DFT results

[GFN1-xTB (tight binding)] Sn4SiGe3 in R3m, rhombohedral: unit cell volume (hexagonal axes) = 677.2 Å³, number of formula units Z = 3, volume per atom = 28.22 Å³
[GGA-PBE] diamond cubic elemental silicon: unit cell volume (8 atoms) = 163.5 Å³